First-principles data

- MoNi2Ga (P4/mmm): HSE06 unit cell volume (Z = 1) 49.16 Å³, volume per atom 12.29 Å³
- CuBeAs (P63/mmc): PBEsol unit cell volume 80.23 Å³, number of atoms in the cell 6, volume per atom 13.37 Å³
- Zr3S5Te (P3m1): rev-vdW-DF2 unit cell volume (Z = 1) 212.0 Å³
- TiNbNi2 (P21/c): r2SCAN unit cell volume 656.6 Å³, number of atoms in the cell 48
- BaSnMoO6 (Pc): r2SCAN unit cell volume (Z = 4) 559.8 Å³, volume per atom 15.55 Å³
- anti-Ruddlesden–Popper Ba4As2O: r2SCAN unit cell volume 462.1 Å³, number of atoms in the cell 14
- Si3ZrO8 (Cmmm): PBEsol unit cell volume 230.1 Å³, number of atoms in the cell 24, volume per atom 9.587 Å³
- Pd5Ag2ZnSn2 (C2/m): r2SCAN unit cell volume 647.6 Å³, number of formula units Z 4, volume per atom 16.19 Å³
- PbLa24Ti11O60 (Pm): r2SCAN unit cell volume (Z = 1) 1500 Å³
- ordered Ba0.5Ca0.5ZrO3 (I-42m): rigid-ion Morse (force field) unit cell volume (20 atoms) 280.6 Å³
- InGa2AlSb4 (P-42m): PET-MAD-S 1.6 (machine-learned potential) unit cell volume 244.5 Å³, number of formula units Z 1
- MgZn7O8 (Cm): r2SCAN unit cell volume 380.0 Å³, number of formula units Z 2